DFT results

hexagonal ZnBaSi (P63/mmc, hexagonal) by DFT (r2SCAN) → average QTAIM atomic volume of Ba 28.4 Å3, average QTAIM atomic volume of Zn 21.3 Å3, average QTAIM atomic volume of Si 31.0 Å3